When HfTi<sub>2</sub>GaB in P4/mmm, tetragonal is calculated with DFT (PBEsol), the unit cell volume (5 atoms) is 79.84 Å³.
We ran hybrid DFT (HSE06) on CaFeS<sub>2</sub>O<sub>8</sub> in C2/m, monoclinic and found that its unit cell volume is 308.9 Å³, its number of formula units Z is 2 and its volume per atom is 12.87 Å³.